When the Pt-Ni compound PtNi5 (P4/mmm, #123) is calculated with PET-OMat-S (machine-learned potential), the volume of the conventional unit cell is 70.25 Å³ and the number of formula units Z is 1. We ran r²SCAN on the gold indium antimonide Au4In2Sb (R-3m, #166) and found that its volume of the unit cell (hexagonal axes, Z = 3) is 465.5 Å³. We ran r²SCAN on the gold silver selenide AuAg2Se2 (C2/m, #12) and found that its unit-cell volume is 477.2 Å³, its number of atoms in the cell is 20 and its volume per atom is 23.86 Å³. When Pb4HgS2Se3 (R3m, #160) is calculated with HSE06, the cell volume (hexagonal axes) is 1069 Å³ and the number of formula units Z is 3. When LiAs3O8 (C2/m, #12) is calculated with r²SCAN, the cell volume (Z = 2) is 276.5 Å³. When Ti2RhPtCuAgAl2 (I-4) is calculated with PBEsol, the cell volume (32 atoms) is 464.6 Å³. We ran PBE on the Ta-Co-Ni compound TaCoNi (Imma, #74) and found that its unit cell volume (Z = 4) is 153.6 Å³. When BiNbO4 (Cmc21) is calculated with PBEsol, the cell volume (24 atoms) is 328.5 Å³. When AuPS2 (Cm) is calculated with HSE06+D3(BJ), the unit cell volume is 164.8 Å³ and the number of formula units Z is 2. When the scandium indium aluminum nitride Sc2InAlN4 (P2/m, #10) is calculated with PET-OMat-S (machine-learned potential), the conventional cell volume is 89.41 Å³ and the number of formula units Z is 1. We ran r2SCAN+rVV10 on FeZrTe (F-43m) and found that its unit cell volume (12 atoms) is 220.3 Å³ and its volume per atom is 18.36 Å³. When the Sc-Hf-Fe compound ScHf2Fe (Cmcm, #63) is calculated with r²SCAN, the conventional cell volume is 316.6 Å³ and the number of formula units Z is 4. We ran HSE06 on the barium strontium tantalum oxide Ba3SrTa2O9 (P-3m1, #164) and found that its unit cell volume is 233.3 Å³ and its number of atoms in the cell is 15. When L10 VPt is calculated with HSE06, the unit-cell volume is 27.65 Å³, the number of atoms in the cell is 2 and the volume per atom is 13.82 Å³. We ran MACE-MPA-0 (machine-learned potential) on the titanium niobium oxide TiNbO4 (I-4m2, #119) and found that its volume of the conventional unit cell is 150.1 Å³ and its number of atoms in the cell is 12. We ran r²SCAN on Pb3SnS2Se2 (Cmmm, #65) and found that its unit cell volume (16 atoms) is 441.0 Å³. We ran SevenNet-0 (machine-learned potential) on the Mg-Ti-Ru compound MgTi3Ru4 (R-3m, #166) and found that its unit-cell volume (hexagonal axes) is 357.3 Å³ and its number of formula units Z is 3. When L12 PtCu3 is calculated with HSEsol, the cell volume (4 atoms) is 49.44 Å³. We ran SevenNet-l3i5+D3(BJ) (machine-learned potential) on CrVO4-type GaPO4 (Cmcm) and found that its conventional cell volume is 250.8 Å³ and its number of atoms in the cell is 24. We ran PBEsol on the sodium barium oxide NaBa2O (Cmme, #67) and found that its conventional cell volume is 677.4 Å³ and its number of atoms in the cell is 16. When BaTa2O6 (Fm-3m) is calculated with r²SCAN, the conventional cell volume is 508.3 Å³, the number of formula units Z is 4 and the volume per atom is 14.12 Å³. We ran PET-MAD-S 1.6 (machine-learned potential) on ZrCuSiP (P4/nmm) and found that its volume of the unit cell (8 atoms) is 121.8 Å³. We ran r2SCAN+rVV10 on the molybdenum silicide Mo3Si4 (I4/mmm, #139) and found that its cell volume V (Z = 2) is 190.5 Å³. When Sn3GeO8 (Pmmm, #47) is calculated with rev-vdW-DF2, the unit cell volume is 144.2 Å³ and the number of formula units Z is 1. When C49 hafnium digermanide is calculated with PBEsol, the volume of the conventional unit cell is 208.5 Å³, the number of atoms in the cell is 12 and the volume per atom is 17.38 Å³. We ran PBEsol on the magnesium cadmium zinc oxide MgCdZnO3 (P-3m1, #164) and found that its volume of the conventional unit cell (12 atoms) is 127.5 Å³. We ran HSE06 on La2Mn6Rh7RuO24 (R-3, #148) and found that its unit cell volume (hexagonal axes) is 1259 Å³, its number of formula units Z is 3 and its volume per atom is 10.49 Å³. When the sodium copper chloride NaCuCl2 (R-3m, #166) is calculated with r²SCAN, the unit cell volume (hexagonal axes) is 225.7 Å³, the number of formula units Z is 3 and the volume per atom is 18.80 Å³. We ran PBEsol on AlIn2N3 (Imm2) and found that its volume of the unit cell is 162.7 Å³, its number of atoms in the cell is 12 and its volume per atom is 13.56 Å³. We ran r²SCAN on ordered Rb0.5NaLi0.5BeF4 (P-3m1, #164) and found that its cell volume (14 atoms) is 162.7 Å³. When the sodium actinium iron selenide NaAc2FeSe6 (Fm-3m, #225) is calculated with PBEsol, the cell volume is 946.4 Å³ and the number of atoms in the cell is 40. We ran r²SCAN on Li3TlHg2Te4 (I-4m2) and found that its unit cell volume (Z = 2) is 587.0 Å³.